We ran MS-PBEl on AuCuZr2 (Cmmm) and found that its volume of the unit cell (8 atoms) is 147.2 Å³.

When NiPtSi2 (Pmn21) is calculated with GGA-PBE, the volume of the unit cell (Z = 2) is 111.3 Å³.

When EuK2O15Ta5 (Pbam) is calculated with r2SCAN meta-GGA, the volume of the unit cell is 617.3 Å³ and the number of formula units Z is 2.

When AlGaSSe2 (R3m) is calculated with r2SCAN+D3(BJ), the volume of the unit cell (hexagonal axes) is 327.3 Å³, the number of atoms in the cell is 15 and the volume per atom is 21.82 Å³.

We ran GGA-PBEsol on CNNbTa (R3m) and found that its volume of the unit cell (hexagonal axes) is 129.8 Å³, its number of formula units Z is 3 and its volume per atom is 10.82 Å³.

We ran r2SCAN meta-GGA on B3TaTi (Cmcm) and found that its volume of the unit cell (Z = 4) is 192.4 Å³ and its volume per atom is 9.620 Å³.

When Al3Ga2Zn3 (R-3m) is calculated with MACE-MPA-0 (machine-learned potential), the volume of the unit cell (hexagonal axes, Z = 3) is 396.2 Å³.

When MoRu5 (Cmmm) is calculated with PET-MAD-S 1.6 (machine-learned potential), the volume of the unit cell (Z = 2) is 167.1 Å³ and the volume per atom is 13.93 Å³.

We ran GGA-PBEsol on Al2GaN6Sc3 (Cm) and found that its volume of the unit cell is 288.5 Å³, its number of atoms in the cell is 24 and its volume per atom is 12.02 Å³.

We ran DFT-LDA on V6RhPd (Pm-3) and found that its volume of the unit cell is 103.5 Å³ and its number of atoms in the cell is 8.

We ran GGA-PBE on SnCd2Se2Te (P-3m1) and found that its volume of the unit cell (6 atoms) is 161.9 Å³ and its volume per atom is 26.98 Å³.

When CsGdRu4Si4 (P4/mmm) is calculated with r2SCAN meta-GGA, the volume of the unit cell is 208.5 Å³ and the number of atoms in the cell is 10.

When KMn2O4 (P21/m) is calculated with r2SCAN+U, the volume of the unit cell (Z = 2) is 188.7 Å³.

When CdSSeZn (P3m1) is calculated with PET-OMAD-S (machine-learned potential), the volume of the unit cell is 93.85 Å³ and the number of formula units Z is 1.

We ran MACE-MPA-0 (machine-learned potential) on AlFeReRu (F-43m) and found that its volume of the unit cell (16 atoms) is 218.0 Å³.

When Co2MnSn (Fm-3m) is calculated with GGA-PBEsol, the volume of the unit cell is 205.4 Å³ and the number of formula units Z is 4.

When AlN is calculated with r2SCAN meta-GGA, the volume of the unit cell (Z = 2) is 41.64 Å³.

We ran GGA-PBEsol on Ge7La3 (Cmmm) and found that its volume of the unit cell is 451.4 Å³ and its number of atoms in the cell is 20.

We ran r2SCAN meta-GGA on CaNi4Zn (F-43m) and found that its volume of the unit cell (Z = 4) is 321.1 Å³.

When FeNiPt2 (R3m) is calculated with GGA-PBE, the volume of the unit cell (hexagonal axes, Z = 3) is 165.8 Å³.

When Ta11W (Cmmm) is calculated with r2SCAN meta-GGA, the volume of the unit cell (24 atoms) is 428.2 Å³ and the volume per atom is 17.84 Å³.

We ran PET-OMAD-S (machine-learned potential) on GeSiSrZn2 (I4mm) and found that its volume of the unit cell is 191.0 Å³ and its number of formula units Z is 2.

We ran HSE06 hybrid DFT on LiHCO3 (Cc) and found that its volume of the unit cell (24 atoms) is 231.4 Å³.

We ran GGA-PBEsol on Cd5STe4 (Imm2) and found that its volume of the unit cell is 640.4 Å³ and its number of atoms in the cell is 20.

When CaZn2 (Imma) is calculated with WC, the volume of the unit cell is 240.8 Å³, the number of atoms in the cell is 12 and the volume per atom is 20.07 Å³.

We ran HSE12s on CoIr5Si3 (I-4m2) (remark: doubtful) and found that its volume of the unit cell (Z = 2) is 259.3 Å³.

When AsCl4Cs (P21) is calculated with r2SCAN meta-GGA, the volume of the unit cell is 403.9 Å³ and the number of atoms in the cell is 12.

When Co4TiGe (P-6m2) is calculated with GGA-PBEsol, the volume of the unit cell (6 atoms) is 68.11 Å³ and the volume per atom is 11.35 Å³.

We ran GGA-PBEsol on CN4Sc5 (I4/m) and found that its volume of the unit cell is 227.7 Å³ and its number of formula units Z is 2.

We ran PET-OMat-S (machine-learned potential) on Ga2Y (P6/mmm) and found that its volume of the unit cell (Z = 1) is 63.41 Å³.

When F6HfRb2 (P-3m1) is calculated with r2SCAN meta-GGA, the volume of the unit cell (Z = 1) is 154.1 Å³ and the volume per atom is 17.12 Å³.

We ran BEEF-vdW on Au2In4La (Pnma) and found that its volume of the unit cell is 697.5 Å³ and its number of formula units Z is 4.